First-principles data

Experimentally, ZrPt (Cmcm) has a formation enthalpy of -190 kJ/mol. Calculations on ZrPt (Cmcm) with r²SCAN yield a formation energy of -1.21 eV per atom.
Calculations on conduction-band electrons in Nb2S9 (P-1) with HSE06+SOC yield a Seebeck coefficient at 600 K (doping 1e+18 per cm³) of -730 μV/K, a Seebeck coefficient at 600 K (doping 1e+19 per cm³) of -532 μV/K, a Seebeck coefficient at 600 K (doping 1e+20 per cm³) of -334 μV/K and a Seebeck coefficient at 600 K (doping 1e+21 per cm³) of -140 μV/K.
With r²SCAN, we obtain for GaPO2S2 (C2) a hole mass (along a) of 0.92 m_e, a hole mass (along b) of 1.4 m_e and a hole mass (normal to the ab plane) of 2.5 m_e.
Calculations on Ti5In2C3 (R-3m) with r2SCAN with the coupling to phonons yield a Sommerfeld coefficient γ in r2SCAN of 7.39 mJ/(mol K²).
With r2SCAN+rVV10, we obtain for Pnma GeS(001) on top of P4_12_12 SiO2(001) a shortest distance across of 1.86 Å and an interface dipole of -2.05 eV.
With r2SCAN+rVV10, we obtain for CrMo2Se2S4 (R3m) (at 300 K) a cubic forces at classical thermal displacements percent of harmonic of 12, a four phonon percent of heat carrying phonons scattering of 3 and a tunnelling percent of conductivity of 0.00.
With r2SCAN+rVV10, we obtain for La5ZnTe4 (100) (I4/m) (a half-occupied layer of LaZn termination above LaTe) a surface energy of 0.85 J/m².
In experiments on unstrained MnNi3 (Pm-3m), the saturation moment per atom is 1.015 μB (ordered, annealed 3 weeks at 470 C, extrapolated to infinite field and 0 K, specific magnetization). Calculations on L12 MnNi3 (Pm-3m) (+1.6% biaxial strain in the (001) plane) with LDA yield a magnetic moment of 1.09 μB per atom.
With r2SCAN shifted to the HSE06 gap, we obtain for RbZn4AsP2 (P4/mmm) a computed onset above band gap of 1.18 eV, an onset of direct absorption at 10 per μm of 2.79 eV, a direct absorption at 589 nm of 0.54 per μm and an efficiency of an ideal solar cell 0.5 μm thick by direct absorption of 14.7 %.
With r2SCAN+rVV10, we obtain for BaLaCuTeS2 (Cmcm) an electron density of states mass of 0.90 m_e, an effective density of conduction states at 300 K of 2.1e+19 per cm³, a distance to the next conduction band of 0.35 eV, a hole mass of 0.74 m_e, a hole density of states mass of 1.5 m_e and an effective density of valence states at 300 K of 4.4e+19 per cm³.
With r²SCAN, we obtain for HfMnGe (10-10) (P-62m) (Hf termination above Ge) a moment within spheres of topmost atoms (Hf) of 0.06 μB and a moment within spheres of topmost atoms (Mn) of 3.88 μB.
With r2SCAN with HSE06 band edges, we obtain for a substitutional K impurity at the Ba site (K_Ba) in BaMo4O8(PO4)2 (I-42m) (remark: further charges may be stable) an emission width at 300 K (electron capture at charge 0) of 0.66 eV.